## ScZr2Si in I-4m2, on the lattice of ScZr2Al
hybrid DFT (HSE06) results
lowest optical phonon at the zone centre (negative if imaginary): 107.1 cm⁻¹